Simulation summary

| Crystal | Space group | Case | Functional | Result |
|---|---|---|---|---|
| NbP₂ (niobium diphosphide) | #12 | (001) surface plane, P termination above P | r2SCAN | work function φ 5.02 eV |
| Ba₄Bi₃MnO₁₂ | #229 | - | HSE06 | calculated band gap 0.00 eV |